Computed values

r2SCANh gives In2AlN3 in Cmc21 a computed Eg (direct) of 2.02 eV, a computed electronic band gap Eg with SOC included of 2.02 eV, a density of 6.13 g cm⁻³ and an E_hull (compound itself excluded from the hull) of 11 meV per atom.
r2SCAN meta-GGA gives Ti8CoCu3 in P4/mmm, no. 123 an interstitial electron count per f.u. of 0.58.
HSE06 hybrid DFT gives bromine on the nitrogen site in Li6NBr3 in Ibca, no. 73 (site 8a at 0 0 0) (remark: further charges may be stable) a (2+/+) defect level above the top of the valence band of 2.68 eV, a (2+/+) defect level below the bottom of the conduction band of 0.80 eV, a (+/0) defect level above the top of the valence band of 3.13 eV and a (+/0) defect level below the bottom of the conduction band of 0.35 eV.
r2SCAN meta-GGA predicts that MgSn3 in I4/mmm has a computed electronic band gap Eg with SOC included of 0.00 eV.
r2SCAN+rVV10 predicts that C10H10Br2Cl6N2Sn in P2_1/c, no. 14 has a me* (4° from c*) of 1.4 m0, an electron m* at 4° relative to the a axis of 2.6 m0 and a me*[010] of 4.6 m0.
r2SCAN meta-GGA predicts that Tb5S7 in C2/m has an interband part of Im ε(ω) at a photon energy of 0.5 eV of 1.4, an interband part of Im ε(ω) at a photon energy of 0.75 eV of 3.7, an interband part of Im ε(ω) at a photon energy of 1 eV of 4.4, an interband part of Im ε(ω) at a photon energy of 1.25 eV of 3.5, an interband part of Im ε(ω) at a photon energy of 1.5 eV of 2.6 and an interband part of Im ε(ω) at a photon energy of 2 eV of 1.1.
r2SCAN meta-GGA gives KAgNpS3 in Cmcm, no. 63 (remark: without LO-TO splitting) a maximum zone-center phonon frequency (no LO-TO splitting) of 294 cm-1.
DD-RSH-CAM predicts that an aluminum atom occupying a magnesium lattice site in Mg5ZnO6 in C2/m, no. 12 (site 2a at 0 0 0) has a (+/0) defect level above the top of the valence band of 7.40 eV and a (+/0) defect level below the bottom of the conduction band of 0.04 eV.
HSE06 + spin-orbit coupling predicts that Sr3GeN3 in R-3, no. 148 has an undoped a-axis Seebeck coefficient at 600 K of -413 uV/K, an undoped a-axis Seebeck coefficient at 900 K of -297 uV/K, a thermopower S (undoped, c direction, 600 K) of 384 uV/K and a thermopower S (undoped, c direction, 900 K) of 218 uV/K.
r2SCAN+rVV10 gives Ho2(SeO3)3 in P6_3/m, no. 176 a density of 4.96 g cm⁻³ and an E_hull (compound itself excluded from the hull) of 64 meV per atom.
r2SCAN meta-GGA gives Rh2Ir in Immm, no. 71 a rhodium 4d occupation number per atom of 8.1, a band center ε_4d − EF of occupied Rh states of -3.29 eV, an iridium 5d occupation number per atom of 7.8 and a band center ε_5d − EF of occupied Ir states of -3.77 eV.
HSE06 hybrid DFT predicts that the S 2p3/2 core level of CuBS2 in I-42d has a core-level-to-VBM binding energy difference of 162.00 eV.
r2SCAN meta-GGA predicts that the (010) InP4N7 surface in Pmn2_1, no. 31 (terminated by In (out of InP2) over 2 N, 2 P (out of InP2) and 3 N) has a perpendicular relaxation of the outermost indium atoms away from the slab's central plane of -0.17 Å.
r2SCAN meta-GGA gives amorphous Al64Si36 oxide (remark: a learned potential made the glass) a formation energy of -3.020 eV atom⁻¹.
r2SCAN meta-GGA gives Ag2HgGeSeS3 in Cm, no. 8 a total (electronic + ionic) dielectric constant of 14.8.
r2SCAN+U predicts that Ba2Bi2CuMgF14 in C2/c, no. 15 has a magnetic moment per atom of 0.05 μ_B/atom.
HSE06 hybrid DFT predicts that RhRuS4 in P2_1/c, no. 14 has a computed electronic band gap of 0.00 eV.
r2SCAN meta-GGA predicts that Ta3Mo3C in P4/nmm, no. 129 has a volume per atom of 15.0 A^3/atom.
r2SCAN meta-GGA gives Y2RuF2 in I4/mmm, no. 139 a spectral width of the hyperbolic regime of 0.30 eV and a mean interband ε″ (800–2500 nm) of 9.4.
DFT (PBEsol) gives HfZr2Al in I4/mmm a computed electronic band gap of 0.00 eV.
r2SCAN meta-GGA gives La3CoPt in P21/c a platinum 5d occupation number per atom of 8.9 and a band center ε_5d − EF of occupied Pt states of -3.49 eV.
PET-OMAD-S (machine-learned potential) gives Ga5Al2P3Sb4 in R3m, no. 160 (+3% biaxial strain in the (0001) plane) a wavenumber of the lowest-lying optical phonon at the Brillouin zone centre (negative if imaginary) of 28.46 cm-1.
r2SCAN meta-GGA predicts that ZrRuIr2 in P4/mmm, no. 123 has an electric field gradient Vzz at Zr of -1.21 ×10²¹ V/m², an asymmetry parameter η of the Zr EFG tensor of 0.00, a magnitude of the Zr quadrupole coupling constant of 5.13 MHz and a highest nuclear quadrupole resonance frequency of zirconium of 1.54 MHz.
HSE06 hybrid DFT predicts that MgIr3 in Imm2 has a volume per atom of 14.2 A^3/atom.